Computed values

Formula; Symmetry; Case; Theory; Remark; Result
CuCdGaS3; Cm; hole transport; r2SCAN + spin-orbit coupling; The undoped crystal's own electrons and holes change the coefficient by 10 μV/K or more up to 10¹⁸ per cm³ at 600 K and up to 10¹⁹ at 900 K, and the second set's often at heavier doping and lower temperature too. Those values, of which some even have their sign reversed, hang on the gap, and on giving electrons and holes the same relaxation time. r2SCAN usually makes a gap too narrow. HSE06 gives these bands a gap of 1.42 eV; "Seebeck coefficient at 600 K and a carrier concentration of 1e+18 cm⁻³ 512 μV K⁻¹; Seebeck coefficient at 600 K and a carrier concentration of 1e+19 cm⁻³ 454 μV K⁻¹; Seebeck coefficient at 600 K and a carrier concentration of 1e+20 cm⁻³ 259 μV K⁻¹; Seebeck coefficient at 600 K and a carrier concentration of 1e+21 cm⁻³ 81 μV K⁻¹"
Ho2Be2SiO7; P-421m; holes; HSE06; The holes are so heavy that they may hop rather than move in bands, which the calculation assumes; "Seebeck coefficient at 600 K and a carrier concentration of 1e+18 cm⁻³ 852 μV K⁻¹; Seebeck coefficient at 600 K and a carrier concentration of 1e+19 cm⁻³ 654 μV K⁻¹; Seebeck coefficient at 600 K and a carrier concentration of 1e+20 cm⁻³ 455 μV K⁻¹; Seebeck coefficient at 600 K and a carrier concentration of 1e+21 cm⁻³ 257 μV K⁻¹"
RbAl(SO4)2; P-3m1; electrons as charge carriers; HSE06 + spin-orbit coupling; -; "Seebeck coefficient at 600 K and a carrier concentration of 1e+18 cm⁻³ -499 μV K⁻¹; Seebeck coefficient at 600 K and a carrier concentration of 1e+19 cm⁻³ -303 μV K⁻¹; Seebeck coefficient at 600 K and a carrier concentration of 1e+20 cm⁻³ -128 μV K⁻¹"
Zn5In2S8; I-4m2; holes; HSE06 + spin-orbit coupling; -; "Seebeck coefficient at 600 K and a carrier concentration of 1e+18 cm⁻³ 712 μV K⁻¹; Seebeck coefficient at 600 K and a carrier concentration of 1e+19 cm⁻³ 514 μV K⁻¹; Seebeck coefficient at 600 K and a carrier concentration of 1e+20 cm⁻³ 319 μV K⁻¹; Seebeck coefficient at 600 K and a carrier concentration of 1e+21 cm⁻³ 140 μV K⁻¹"
C5H8LiNO4; P1; holes; r2SCAN + spin-orbit coupling; The holes are so heavy that they may hop rather than move in bands, which the calculation assumes; "Seebeck coefficient at 600 K and a carrier concentration of 1e+18 cm⁻³ 762 μV K⁻¹; Seebeck coefficient at 600 K and a carrier concentration of 1e+19 cm⁻³ 564 μV K⁻¹; Seebeck coefficient at 600 K and a carrier concentration of 1e+20 cm⁻³ 365 μV K⁻¹; Seebeck coefficient at 600 K and a carrier concentration of 1e+21 cm⁻³ 166 μV K⁻¹"
Ge8Se7S; P-1; electrons; r2SCAN + spin-orbit coupling; The undoped crystal's own electrons and holes change the coefficient by 10 μV/K or more up to 10¹⁸ per cm³ at 900 K, and the second set's often at heavier doping and lower temperature too. Those values hang on the gap, and on giving electrons and holes the same relaxation time. r2SCAN usually makes a gap too narrow. HSE06 gives these bands a gap of 1.39 eV; "Seebeck coefficient at 600 K and a carrier concentration of 1e+18 cm⁻³ -601 μV K⁻¹; Seebeck coefficient at 600 K and a carrier concentration of 1e+19 cm⁻³ -405 μV K⁻¹; Seebeck coefficient at 600 K and a carrier concentration of 1e+20 cm⁻³ -224 μV K⁻¹; Seebeck coefficient at 600 K and a carrier concentration of 1e+21 cm⁻³ -63 μV K⁻¹"
MgHfO3; R3c; holes; r2SCAN + spin-orbit coupling; -; "Seebeck coefficient at 600 K and a carrier concentration of 1e+18 cm⁻³ 852 μV K⁻¹; Seebeck coefficient at 600 K and a carrier concentration of 1e+19 cm⁻³ 654 μV K⁻¹; Seebeck coefficient at 600 K and a carrier concentration of 1e+20 cm⁻³ 456 μV K⁻¹; Seebeck coefficient at 600 K and a carrier concentration of 1e+21 cm⁻³ 263 μV K⁻¹"
BaPtGe; P2_13; hole transport; HSE06 + spin-orbit coupling; -; "Seebeck coefficient at 600 K and a carrier concentration of 1e+18 cm⁻³ 12 μV K⁻¹; Seebeck coefficient at 600 K and a carrier concentration of 1e+19 cm⁻³ 12 μV K⁻¹; Seebeck coefficient at 600 K and a carrier concentration of 1e+20 cm⁻³ 12 μV K⁻¹; Seebeck coefficient at 600 K and a carrier concentration of 1e+21 cm⁻³ 12 μV K⁻¹"